First-principles data

Q: What does DFT-HSE06 give for RbCuPdF5 in Pnma?
A: The largest absolute integrated magnetization in any Cu atomic sphere is 0.83 μ_B.

Q: What does DFT-r2SCAN give for Hf3V2C2N3 in R3m (remark: doubtful: it includes the strain energy of another functional's geometry)?
A: The ΔEf is -1.37 eV/atom.

Q: What does DFT-r2SCAN give for Ta2Nb3W2 in C2/m?
A: The ρλ along the worst axis is 7.45 ×10⁻¹⁶ Ω m².

Task: estimate the r2SCAN+U result for NaFePO4 in Pnma.
Answer: EFG tensor eigenvalue Vzz for P 1.06 ×10²¹ V/m² and (Vxx − Vyy)/Vzz at the P site 0.00